{"formula": "K2Na2Zn3CdBi2Sb2", "sg": "Cm", "xc": "DFT-PBEsol", "unit-cell volume [Å³]": 689.7, "number of formula units Z": 2, "volume per atom [Å³]": 28.74}
{"formula": "Co2Pd3Ni4", "sg": "C2/m", "xc": "DFT-PBEsol", "cell volume [Å³]": 215.0, "number of atoms in the cell": 18, "volume per atom [Å³]": 11.94}
{"formula": "Li5Si2B12", "sg": "Amm2", "xc": "DFT-r2SCAN", "conventional cell volume (76 atoms) [Å³]": 816.2}
{"formula": "B4AsN3", "sg": "P-43m", "xc": "DFT-r2SCAN", "conventional cell volume [Å³]": 61.80, "number of formula units Z": 1}
{"formula": "TiCoPt2", "sg": "P4/mmm", "xc": "DFT-r2SCAN", "unit cell volume [Å³]": 56.12, "number of formula units Z": 1, "volume per atom [Å³]": 14.03}
{"formula": "ordered Hg0.5Cd0.5S", "sg": "Cm", "xc": "PET-OMAD-S (machine-learned potential)", "cell volume [Å³]": 600.6, "number of atoms in the cell": 24}
{"formula": "Nb4Mo3Co2", "sg": "P-3m1", "xc": "DFT-r2SCAN", "unit cell volume [Å³]": 142.1, "number of atoms in the cell": 9}
{"formula": "BaWS4", "sg": "I4_1/amd", "xc": "PET-MAD-S 1.6 (machine-learned potential)", "unit cell volume (Z = 4) [Å³]": 772.2}
{"formula": "rock salt YSe", "sg": "Fm-3m", "xc": "r2SCAN+rVV10", "unit cell volume (8 atoms) [Å³]": 189.3}
{"formula": "NiSi3P4", "sg": "I-42m", "xc": "DFT (LDA)", "volume of the unit cell (16 atoms) [Å³]": 272.5}
{"formula": "LiBaBS3", "sg": "P2_1/c", "xc": "DFT-r2SCAN", "volume of the conventional unit cell [Å³]": 519.4, "number of atoms in the cell": 24}
{"formula": "In3Al2As4Sb", "sg": "Cm", "xc": "DFT-PBEsol", "unit-cell volume [Å³]": 542.6, "number of formula units Z": 2}
{"formula": "Rb2LiBi", "sg": "Cmcm", "xc": "SevenNet-0+D3(BJ) (machine-learned potential)", "conventional cell volume [Å³]": 642.7, "number of atoms in the cell": 16}
{"formula": "Ta2Nb2Cr6CoNi", "sg": "P2/m", "xc": "SevenNet-l3i5 (machine-learned potential)", "cell volume [Å³]": 164.3, "number of atoms in the cell": 12}
{"formula": "Mg3Ir2PtIn3", "sg": "P-62m", "xc": "DFT-r2SCAN", "conventional cell volume [Å³]": 159.2, "number of formula units Z": 1, "volume per atom [Å³]": 17.69}
{"formula": "V7Mo2", "sg": "C2/m", "xc": "DFT-PBEsol", "unit cell volume [Å³]": 242.0, "number of atoms in the cell": 18}
{"formula": "CsBaSi2NH6F22", "sg": "P1", "xc": "DFT-r2SCAN", "volume of the unit cell [Å³]": 466.0, "number of formula units Z": 1}
{"formula": "Sc2TiO5", "sg": "Cmcm", "xc": "DFT-r2SCAN", "unit-cell volume [Å³]": 402.6, "number of atoms in the cell": 32, "volume per atom [Å³]": 12.58}
{"formula": "InGaAlAs3", "sg": "P3m1", "xc": "PET-OMat-S (machine-learned potential)", "volume of the unit cell (6 atoms) [Å³]": 153.6}
{"formula": "ordered Mg0.25Zn0.75Se", "sg": "Pm", "xc": "PET-OMAD-S (machine-learned potential)", "cell volume V [Å³]": 186.4, "number of atoms in the cell": 8, "volume per atom [Å³]": 23.30}
{"formula": "AlGa3GeAs2Se", "sg": "Cm", "xc": "DFT-r2SCAN", "conventional cell volume (16 atoms) [Å³]": 372.6}
{"formula": "Zr2PtCu", "sg": "P4/mmm", "xc": "DFT-PBEsol", "unit cell volume [Å³]": 69.92, "number of atoms in the cell": 4}
{"formula": "SrCaSn2O6", "sg": "P4/mmm", "xc": "DFT-r2SCAN", "cell volume [Å³]": 131.8, "number of formula units Z": 1}
{"formula": "HgZn3S2Te2", "sg": "P3m1", "xc": "PET-MAD-S 1.6 (machine-learned potential)", "cell volume [Å³]": 409.5, "number of formula units Z": 2, "volume per atom [Å³]": 25.60}